Computed values

SevenNet-l3i5 (machine-learned potential) run on Sc2InHf2N5 in R-3m finished: unit cell volume (hexagonal axes) = 385.3 Å³, number of atoms in the cell = 30
GGA-PBEsol run on ScPOTeSe2 in P1, triclinic finished: unit cell volume (6 atoms) = 150.4 Å³
r²SCAN run on Zn2Rb2O3 in Pbam, orthorhombic finished: unit cell volume (14 atoms) = 264.6 Å³, volume per atom = 18.90 Å³
GGA-PBE run on TiTaRu2 in P4/mmm finished: unit cell volume (Z = 1) = 61.10 Å³
r2SCAN+D3(BJ)-ATM run on MoKCs2BrF5 in I4mm, tetragonal finished: unit cell volume = 465.3 Å³, number of formula units Z = 2
r²SCAN run on Ca2Mg3Zn in P63/mmc finished: unit cell volume = 308.3 Å³, number of formula units Z = 2, volume per atom = 25.69 Å³
r²SCAN run on A15 Ti3Sb finished: unit cell volume = 142.8 Å³, number of atoms in the cell = 8, volume per atom = 17.85 Å³
GGA-PBE run on OsMgB in Fddd, orthorhombic finished: unit cell volume = 645.6 Å³, number of atoms in the cell = 48, volume per atom = 13.45 Å³
r2SCAN+rVV10 run on HfLaSbO6 in C2/c, monoclinic finished: unit cell volume (36 atoms) = 506.2 Å³
GGA-PBEsol run on Sn3Zr3Li2N in P63/mcm, hexagonal finished: unit cell volume (18 atoms) = 325.3 Å³, volume per atom = 18.07 Å³
HSE run on wurtzite InP finished: unit cell volume = 102.6 Å³, number of atoms in the cell = 4, volume per atom = 25.65 Å³
r²SCAN run on FeAg2Cu in P4/mmm finished: unit cell volume (4 atoms) = 58.78 Å³
r²SCAN run on ZnCN2 in I-42d finished: unit cell volume (32 atoms) = 418.2 Å³
GGA-PBEsol run on Hg5STe4 in R3m, rhombohedral finished: unit cell volume (hexagonal axes) = 981.3 Å³, number of atoms in the cell = 30
SevenNet-l3i5 (machine-learned potential) run on PbCdSSe in R3m finished: unit cell volume (hexagonal axes, 12 atoms) = 304.1 Å³
GFN1-xTB (tight binding) run on SnGeSi6 in R3m, rhombohedral finished: unit cell volume (hexagonal axes, 24 atoms) = 557.4 Å³
SCAN run on BNbO4 in I-4, tetragonal finished: unit cell volume (12 atoms) = 211.8 Å³
r²SCAN run on CoCuBa2N2 in Cmcm, orthorhombic finished: unit cell volume (Z = 8) = 1010 Å³, volume per atom = 21.05 Å³
r²SCAN run on BaPdPtGe2 in I-4m2 finished: unit cell volume = 223.8 Å³, number of formula units Z = 2
HSE run on Zr3Ti3CoSeS in P-6 finished: unit cell volume (9 atoms) = 148.5 Å³
r²SCAN run on AlHo in Pbcm, orthorhombic finished: unit cell volume = 366.2 Å³, number of formula units Z = 8
HSEsol run on chalcopyrite CuAlS2 in I-42d finished: unit cell volume = 290.2 Å³, number of atoms in the cell = 16
r²SCAN run on ThSc7ErCa3O16 in P21, monoclinic finished: unit cell volume (Z = 2) = 682.1 Å³
r²SCAN run on columbite Nb2CdO6 finished: unit cell volume (36 atoms) = 448.6 Å³, volume per atom = 12.46 Å³